DFT results

According to r²SCAN+rVV10, monoclinic Cs3PuSb2Te6 (space group C2/m) has an electrons per atom (filled shells, Cs 5p) of 6.0, a band centre from the valence band top (filled shells, Cs 5p) of -8.99 eV, an electrons per atom (filled shells, Pu 6d) of 2.1, an electrons per atom (filled shells, Pu 5f) of 5.3, a band centre from the valence band top (filled shells, Pu 5f) of -0.54 eV and an electrons per atom (filled shells, Sb 5s) of 2.0. At the r²SCAN+U level, tetragonal Rb2AgCu2F7 (space group I4/mmm) shows an electrons per atom (filled shells, Rb 4p) of 6.0, a band centre from the valence band top (filled shells, Rb 4p) of -9.26 eV, an electrons per atom (filled shells, Ag 4d) of 10, a band centre from the valence band top (filled shells, Ag 4d) of -0.89 eV, an electrons per atom (filled shells, Cu 3d) of 9.1 and a band centre from the valence band top (filled shells, Cu 3d) of -3.61 eV. According to DFT (r2SCAN), monoclinic YHf2Zr3N6 (space group C2/m) has an electrons per atom (filled shells, N 2p) of 4.1 and a band centre from the Fermi level (filled shells, N 2p) of -5.22 eV. At the DFT (r2SCAN) level, Mg2CuAg (space group P4/mmm) shows an electrons per atom (filled shells, Cu 3d) of 9.9, a band centre from the Fermi level (filled shells, Cu 3d) of -3.12 eV, an electrons per atom (filled shells, Ag 4d) of 9.9 and a band centre from the Fermi level (filled shells, Ag 4d) of -5.44 eV. According to DFT (r2SCAN), orthorhombic HfIrAl2 (space group Cmcm) has an electrons per atom (filled shells, Hf 5d) of 2.9, a band centre from the Fermi level (filled shells, Hf 5d) of -2.53 eV, an electrons per atom (filled shells, Ir 5d) of 8.1, a band centre from the Fermi level (filled shells, Ir 5d) of -3.23 eV, an electrons per atom (filled shells, Al 3p) of 2.3 and a band centre from the Fermi level (filled shells, Al 3p) of -3.52 eV. According to r²SCAN+rVV10, triclinic C15H11NO2S6 (space group P-1) has an electrons per atom (filled shells, N 2p) of 3.2, a band centre from the valence band top (filled shells, N 2p) of -4.53 eV, an electrons per atom (filled shells, S 3p) of 3.8 and a band centre from the valence band top (filled shells, S 3p) of -4.72 eV. At the DFT (r2SCAN) level, monoclinic AuInGa3 (space group P2_1/m) shows an electrons per atom (filled shells, Ga 4s) of 1.3, a band centre from the Fermi level (filled shells, Ga 4s) of -5.92 eV, an electrons per atom (filled shells, Ga 4p) of 2.0 and a band centre from the Fermi level (filled shells, Ga 4p) of -3.93 eV. At the DFT (r2SCAN) level, cubic Na5(CN2)3 (space group Im-3m) shows an electrons per atom (filled shells, C 2p) of 2.0, a band centre from the Fermi level (filled shells, C 2p) of -4.55 eV, an electrons per atom (filled shells, N 2p) of 4.0 and a band centre from the Fermi level (filled shells, N 2p) of -2.80 eV. According to DFT (r2SCAN), tetragonal Pt15Zn4Sb (space group P4/mmm) has an electrons per atom (filled shells, Sb 5p) of 3.0 and a band centre from the Fermi level (filled shells, Sb 5p) of -5.87 eV. According to DFT (r2SCAN), monoclinic CrPdPt3 (space group C2/m) has an electrons per atom (filled shells, Cr 3d) of 4.9, a band centre from the Fermi level (filled shells, Cr 3d) of -2.16 eV, an electrons per atom (filled shells, Pd 4d) of 9.2, a band centre from the Fermi level (filled shells, Pd 4d) of -2.93 eV, an electrons per atom (filled shells, Pt 5d) of 9.0 and a band centre from the Fermi level (filled shells, Pt 5d) of -3.40 eV. According to DFT (r2SCAN), tetragonal RuRhPt2 (space group P4mm) has an electrons per atom (filled shells, Ru 4d) of 7.1, a band centre from the Fermi level (filled shells, Ru 4d) of -3.28 eV, an electrons per atom (filled shells, Rh 4d) of 8.1, a band centre from the Fermi level (filled shells, Rh 4d) of -3.26 eV, an electrons per atom (filled shells, Pt 5d) of 8.9 and a band centre from the Fermi level (filled shells, Pt 5d) of -3.67 eV. At the DFT (r2SCAN) level, tetragonal Zr2TiRu5B2 (space group P4/mbm) shows an electrons per atom (filled shells, Zr 4d) of 2.9, a band centre from the Fermi level (filled shells, Zr 4d) of -2.54 eV, an electrons per atom (filled shells, Ti 3d) of 2.7, a band centre from the Fermi level (filled shells, Ti 3d) of -2.03 eV, an electrons per atom (filled shells, Ru 4d) of 7.3 and a band centre from the Fermi level (filled shells, Ru 4d) of -2.53 eV. According to DFT (r2SCAN), AgInSn2 (space group R3m) has an electrons per atom (filled shells, Sn 5s) of 1.6, a band centre from the Fermi level (filled shells, Sn 5s) of -6.88 eV, an electrons per atom (filled shells, Sn 5p) of 2.6 and a band centre from the Fermi level (filled shells, Sn 5p) of -2.92 eV. At the r²SCAN+rVV10 level, monoclinic Sr3Rh2Bi4 (space group C2/m) shows an electrons per atom (filled shells, Rh 4d) of 8.6, a band centre from the Fermi level (filled shells, Rh 4d) of -2.21 eV, an electrons per atom (filled shells, Bi 6s) of 1.8, a band centre from the Fermi level (filled shells, Bi 6s) of -11.14 eV, an electrons per atom (filled shells, Bi 6p) of 3.9 and a band centre from the Fermi level (filled shells, Bi 6p) of -2.75 eV. According to DFT (r2SCAN), hexagonal ScHfAu2Ga2 (space group P-6m2) has an electrons per atom (filled shells, Ga 4s) of 1.2, a band centre from the Fermi level (filled shells, Ga 4s) of -7.16 eV, an electrons per atom (filled shells, Ga 4p) of 2.6 and a band centre from the Fermi level (filled shells, Ga 4p) of -3.32 eV. At the DFT (r2SCAN) level, cubic AuZnGe (space group F-43m) shows an electrons per atom (filled shells, Au 5d) of 9.6, a band centre from the Fermi level (filled shells, Au 5d) of -5.58 eV, an electrons per atom (filled shells, Zn 3d) of 10, a band centre from the Fermi level (filled shells, Zn 3d) of -7.58 eV, an electrons per atom (filled shells, Ge 4s) of 1.8 and a band centre from the Fermi level (filled shells, Ge 4s) of -8.41 eV. At the r²SCAN+rVV10 level, monoclinic K3Pr2HoTe6 (space group C2/m) shows an electrons per atom (filled shells, Te 5p) of 4.8 and a band centre from the valence band top (filled shells, Te 5p) of -1.58 eV. According to r²SCAN+U, Ba2NpNbO6 (space group C2/m) has an electrons per atom (filled shells, Nb 4d) of 2.6, a band centre from the valence band top (filled shells, Nb 4d) of -6.00 eV, an electrons per atom (filled shells, O 2p) of 4.9 and a band centre from the valence band top (filled shells, O 2p) of -4.58 eV. According to r²SCAN+rVV10, Ac4B4Br5 (space group C2/m) has an electrons per atom (filled shells, Ac 6d) of 1.8, a band centre from the Fermi level (filled shells, Ac 6d) of -3.97 eV, an electrons per atom (filled shells, Ac 5f) of 0.4, a band centre from the Fermi level (filled shells, Ac 5f) of -4.45 eV, an electrons per atom (filled shells, B 2p) of 2.4 and an electrons per atom (filled shells, Br 4p) of 5.3. According to DFT (r2SCAN), monoclinic Sr2Ir3Zn9 (space group C2/c) has an electrons per atom (filled shells, Ir 5d) of 8.7, a band centre from the Fermi level (filled shells, Ir 5d) of -2.43 eV, an electrons per atom (filled shells, Zn 3d) of 10 and a band centre from the Fermi level (filled shells, Zn 3d) of -7.42 eV. At the DFT (r2SCAN) level, monoclinic CoGe (space group C2/m) shows an electrons per atom (filled shells, Co 3d) of 8.0, a band centre from the Fermi level (filled shells, Co 3d) of -1.80 eV, an electrons per atom (filled shells, Ge 4s) of 1.5, a band centre from the Fermi level (filled shells, Ge 4s) of -9.12 eV, an electrons per atom (filled shells, Ge 4p) of 2.8 and a band centre from the Fermi level (filled shells, Ge 4p) of -4.08 eV. At the r²SCAN+U level, rhombohedral TiNb3O6 (space group R-3) shows an electrons per atom (filled shells, Ti 3d) of 1.9, a band centre from the valence band top (filled shells, Ti 3d) of -5.71 eV, an electrons per atom (filled shells, Nb 4d) of 3.3, a band centre from the valence band top (filled shells, Nb 4d) of -3.06 eV, an electrons per atom (filled shells, O 2p) of 4.9 and a band centre from the valence band top (filled shells, O 2p) of -5.24 eV. At the r²SCAN+rVV10 level, Na3Sc3TeSe8 (space group R-3m) shows an electrons per atom (filled shells, Sc 3d) of 1.6, an electrons per atom (filled shells, Te 5s) of 2.0, a band centre from the valence band top (filled shells, Te 5s) of -11.16 eV, an electrons per atom (filled shells, Te 5p) of 3.1, an electrons per atom (filled shells, Se 4p) of 4.8 and a band centre from the valence band top (filled shells, Se 4p) of -2.09 eV. According to DFT (r2SCAN), monoclinic Pu2C2Br (space group C2/c) has an electrons per atom (filled shells, Br 4p) of 5.1 and a band centre from the Fermi level (filled shells, Br 4p) of -5.67 eV.